Computed values

crystal, space group, system, theory, mean IS (vs. CaSnO3 or SnO2) [mm/s]
Mn3Ti3Sn2O16, Cm, 119Sn Mössbauer effect, r2SCAN, 0.16
Sn5SbTe4, I4/m, 119Sn Mössbauer effect, r2SCAN+rVV10, 3.22
LiGdSn, P63mc, 119Sn Mössbauer effect, r2SCAN, 1.78